Calculated properties

Ag₅Au₃S₄ (P1) by DFT-r2SCAN → elastic constant (C11) 71.4 GPa, elastic constant (C12) 43.8 GPa, elastic constant (C13) 29.9 GPa, elastic constant (C22) 67.6 GPa, elastic constant (C23) 32.4 GPa, elastic constant (C33) 27.6 GPa
CInSSc (P2/m), +0.5% uniaxial strain along [001] by PET-MAD-S 1.6 (machine-learned potential) → volume 16.0 Å³/atom
CuZn₂ (Cmcm) by DFT-r2SCAN → resistivity times mean free path along worst axis 8.41 ×10⁻¹⁶ Ω m²
K(HF)2(AsF6) (C2/m) by DFT-r2SCAN → mean Bader charge (K) 0.93 e, mean Bader charge (As) 3.26 e, mean Bader charge (H) 0.75 e, mean Bader charge (F) -0.71 e